formula, symmetry, case, method, exfoliation energy per unit area (HSE06+TS-vdW) [meV Å⁻²]
NbTe₃, "Cmcm, orthorhombic", "scheme: MBD-FI, parts: layers", HSE06+TS (on r2SCAN+D4's structures), 35.0